compound & space group & theory & result \\
\hline
orthorhombic NbWPtCu & Pmm2, No. 25 & hybrid DFT (HSE06) & unit cell volume (4 atoms) 59.91 Å³; volume per atom 14.98 Å³ \\
trigonal LiTl$_2$CoF$_6$ & P$\bar{3}$m1, No. 164 & r²SCAN+U & unit cell volume 146.6 Å³; number of atoms in the cell 10 \\
NbSn2 & Fddd & PET-MAD-S 1.6 (machine-learned potential) & unit cell volume (Z = 16) 1077 Å³; volume per atom 22.44 Å³ \\
tetragonal silicon(IV) sulfide (SiS$_2$) & I4$_1$/acd, No. 142 & DFT (r2SCAN) & unit-cell volume 2282 Å³; number of atoms in the cell 96; volume per atom 23.77 Å³ \\